{"formula": "Au", "sg": "Fm-3m", "xc": "PBE+D3", "cell volume V [Å³]": 68.73, "number of atoms in the cell": 4}
{"formula": "orthorhombic Mg₂CuNiGe₂", "sg": "Ibam", "xc": "r²SCAN", "cell volume (Z = 4) [Å³]": 382.8}
{"formula": "triclinic Li₂Mn₂O₅", "sg": "P-1", "xc": "r²SCAN", "unit cell volume (Z = 2) [Å³]": 162.7}
{"formula": "orthorhombic Cd₂ZnTe₃", "sg": "Imm2", "xc": "Stillinger-Weber (force field)", "cell volume [Å³]": 383.9, "number of formula units Z": 2}
{"formula": "triclinic TlLa₁₁Nb₄O₂₈", "sg": "P1", "xc": "HSE", "cell volume V [Å³]": 656.9, "number of atoms in the cell": 44}
{"formula": "Ag2GaAlSe4", "sg": "I-4", "xc": "PET-OMat-S+D3(BJ) (machine-learned potential)", "unit cell volume [Å³]": 391.4, "number of formula units Z": 2}
{"formula": "Nb3AsP2", "sg": "Cm", "xc": "GGA-PBEsol", "unit cell volume [Å³]": 385.4, "number of formula units Z": 4}
{"formula": "HfZrCo4", "sg": "F-43m", "xc": "vdW-DF", "cell volume V [Å³]": 337.6, "number of formula units Z": 4, "volume per atom [Å³]": 14.07}